Computed values

Within PBEsol, NiCu4 [R-3m] is found to have a unit cell volume (hexagonal axes, 15 atoms) of 165.7 Å³.